Computed values

At the anisotropic Eliashberg theory in r2SCAN level, NiZnGa (space group #131) shows an anisotropic Eliashberg T_c (r2SCAN) of 0.0 K.